- hexagonal La₂O₃, Si–vacancy complex (Si_La–V_O): hybrid DFT (HSE06) (+2/+3) thermodynamic transition level above the valence band edge 3.79 eV, (+2/+3) thermodynamic transition level below the conduction band edge 1.52 eV, (+1/+2) thermodynamic transition level above the valence band edge 4.01 eV, (+1/+2) thermodynamic transition level below the conduction band edge 1.30 eV, (−1/+1) thermodynamic transition level above the valence band edge 4.64 eV, (−1/+1) thermodynamic transition level below the conduction band edge 0.67 eV
- ordered Sc₀.₂₅Al₀.₇₅N in Cm, N vacancy, Wyckoff position 2a (0.3, 0, 0.29): DD-RSH-CAM (remark: further charges may be stable) (−1/0) thermodynamic transition level above the valence band edge 4.88 eV, (−1/0) thermodynamic transition level below the conduction band edge 0.76 eV, (−2/−1) thermodynamic transition level above the valence band edge 5.56 eV, (−2/−1) thermodynamic transition level below the conduction band edge 0.09 eV
- post-titanite CaGe₂O₅, antisite Ge on the Ca sublattice: r²SCAN with HSE06 band edges (0/+2) thermodynamic transition level above the valence band edge 2.98 eV, (0/+2) thermodynamic transition level below the conduction band edge 1.90 eV
- beta-Si₃N₄, Y substituting for Si: DD-RSH-CAM (−1/0) thermodynamic transition level above the valence band edge 1.39 eV, (−1/0) thermodynamic transition level below the conduction band edge 5.53 eV